Computed values

1. SrPdO(PO4) in C2/c: r²SCAN calculated band gap 0.00 eV
2. rhombohedral W4Rh in R-3m: HSE06 calculated band gap 0.00 eV
3. trigonal SrZrSeO6 in P312, constrained to the SrZrTeO6 lattice: HSE12s calculated band gap 3.76 eV
4. trigonal CsLiSeO4 in P31c: HSE06 calculated band gap 6.15 eV
5. hcp Ir in P63/mmc, +2.4% biaxial strain in the (11-20) plane: HSE06 calculated band gap 0.00 eV; vs expt.: unstrained Ir (fcc, Fm-3m): band gap 0 eV (a metal, no gap)
6. CsNaZn2Br6 in C2/c: r²SCAN+rVV10 calculated band gap 4.08 eV
7. monoclinic Na2Au2SeS5 in C2: HSE06 calculated band gap 2.41 eV
8. Hg3As4O12I2 in P-1: HSE06 calculated band gap 2.16 eV
9. hexagonal NbNiGa in P-6m2: r²SCAN calculated band gap 0.00 eV
10. orthorhombic CaScAsO in Pmma: HSE06 calculated band gap 0.47 eV
11. rhombohedral Ge3Si11 in R3m, uniaxial [1-100] strain of +1.6%: r²SCAN calculated band gap 0.63 eV
12. rhombohedral BaIr2O6 in R3: r²SCAN calculated band gap 0.00 eV
13. rhombohedral V4Mo in R-3m: r²SCAN calculated band gap 0.00 eV
14. Cu3O4 in Ibam: r²SCAN calculated band gap 0.00 eV
15. Y2OS2 in C2/m: HSE06 calculated band gap 3.03 eV
16. cubic Mg3HgS4 in P-43m: r²SCAN calculated band gap 2.40 eV
17. cubic MnF2 in Pa-3: HSE06 calculated band gap 4.67 eV; vs expt.: MnF2 (phase not stated): band gap 9.9 eV (polymorph uncertain)
18. Gd0.333Y2.667GaO6 in Cmc21, chemically disordered alloy: HSE06 calculated band gap 5.40 eV
19. tetragonal BaInGa3 in I-4m2, biaxially strained by +1% in the (001) plane: r²SCAN calculated band gap 0.00 eV
20. LiCoIrSi in F-43m, 1 + 1 superlattice: HSE06 calculated band gap 0.00 eV
21. hexagonal LaCu2Ga3 in P6/mmm, biaxially strained by -1.6% in the (10-10) plane: HSE06 calculated band gap 0.00 eV
22. TaRh2 in Cmcm, (001) surface, 7.8 Å film: HSE06 calculated band gap 0.00 eV
23. monoclinic Cs2TaI4Cl2 in C2/m: HSE06 calculated band gap 1.57 eV
24. VTaC2, (100)-oriented film, thickness ~13 Å, W replacing the outermost V atoms: HSE06 calculated band gap 0.00 eV
25. trigonal GeSi11C12 in P31m: r²SCANh calculated band gap 3.24 eV
26. tetragonal BeAu2HfTe4 in P-42m: HSE06 calculated band gap 1.61 eV
27. tetragonal MgAlTe2I in I-42d: r²SCAN+rVV10 calculated band gap 2.27 eV
28. monoclinic ZrSnTaSe4Te2 in Cm: HSE06 calculated band gap 0.00 eV
29. monoclinic YSc2GaN4 in Cm: mBJ calculated band gap 1.61 eV
30. TaIr, (101) film, about 11 Å thick ({210} on the underlying cubic axes): HSE06 calculated band gap 0.00 eV
31. monoclinic Cd4Bi3SbO14 in C2/m: HSE06 calculated band gap 0.96 eV
32. Hf3ZrSe8 in C2/m: HSEsol calculated band gap 0.56 eV